Calculated properties

## PrCoSi [P4/nmm]
PBEsol+DMFT at 600 K with a fixed double counting results
remark: 4f levels left out
share of the density of states projected onto magnetic ions at the poorer gap edge in dynamical mean-field theory (0 if there is no gap or a wide band sets it): 0.00 %
electronic heat capacity coefficient by DMFT: 11.04 mJ/(mol K²)